DFT results

In₂MgSe₆Zn₂ (P1, no. 1) by MACE-MPA-0 (machine-learned potential) => minimum optical phonon frequency ω_min at the Γ point (imaginary modes negative) 44.21 1/cm
cubic scandium(III) oxide (Ia-3, no. 206), interstitial Sc by HSE06 => 0–0 transition energy for hole capture starting from charge state +2 4.01 eV, reorganisation energy λ for hole capture by a centre of charge +2 0.95 eV, average phonon energy ⟨ħω⟩ for hole trapping at a defect of charge +2 68 meV, Huang–Rhys factor (lower bound) for hole capture in the +2 charge state 13.9, classical barrier for nonradiative hole capture in charge state +2 2.47 eV, emission peak energy for radiative hole capture in charge state +2 3.06 eV
Na7U5Si4O24 (P-1) by r2SCAN+U => energy above hull (E_hull) 0.0 meV per atom, theoretical density 5.52 g/cm^3
AgCu₃ (P4/nmm, no. 129) by r2SCAN => volume 12.9 Å³/atom
Al₃Rh₂Ti (Pm, no. 6) by PBEsol => polycrystalline longitudinal sound velocity 5.949 km s⁻¹, S-wave velocity of the polycrystalline material 2.972 km s⁻¹, Debye temperature from elastic constants 407.9 K
PbCd2ZnSe4 (Cm) by MACE-MPA-0 (machine-learned potential) => volume 30.4 Å³/atom
F-43m InP(110) on Pnma Sb2Se3(100), fit 2 by r2SCAN+rVV10 => work of separation (WoS) 0.291 J m⁻², shortest interatomic distance across the interface 2.27 Å, interfacial dipole shift 0.206 eV
B1 magnesia, C substitutional on Mg by HSE06 => E(2+/+) - E_VBM 3.07 eV, E_CBM - E(2+/+) 3.47 eV, E(+/0) - E_VBM 4.02 eV, E_CBM - E(+/0) 2.52 eV, E(0/2−) - E_VBM 4.81 eV, E_CBM - E(0/2−) 1.73 eV
MgPtF6 (R-3), holes by HSE06 + SOC (remark: The holes are so heavy that they may hop rather than move in bands, which the calculation assumes) => thermoelectric power (TEP) at 300 K with doping of 1e+18 per cubic centimetre 846 μV K⁻¹, thermoelectric power (TEP) at 300 K with doping of 1e+19 per cubic centimetre 647 μV K⁻¹, thermoelectric power (TEP) at 300 K with doping of 1e+20 per cubic centimetre 448 μV K⁻¹, thermoelectric power (TEP) at 300 K with doping of 1e+21 per cubic centimetre 248 μV K⁻¹
AsAu₂BiK₄ (Amm2, no. 38) by r2SCAN+rVV10 => volume 31.6 Å³/atom
ZrS₃/TeO₂ van der Waals heterostructure by HSE06 with r2SCAN's spin-orbit shift => calculated band gap E_g of TeO₂ 3.67 eV, calculated band gap E_g of ZrS₃ 2.01 eV
amorphous BaHfTaOx (Ba:Hf:Ta = 50:27:23) by r2SCAN+rVV10 (remark: a learned potential made the glass) => mass per unit volume 6.79 g/cm^3